First-principles data

ZrSn<sub>2</sub>Se<sub>4</sub> (space group Pbam, no. 55), valence-band holes by HSE06 + SOC -> Seebeck coefficient at 900 K (doping 1e+18 per cm³) 448 μV/K, Seebeck coefficient at 900 K (doping 1e+19 per cm³) 437 μV/K, Seebeck coefficient at 900 K (doping 1e+20 per cm³) 250 μV/K, Seebeck coefficient at 900 K (doping 1e+21 per cm³) 92 μV/K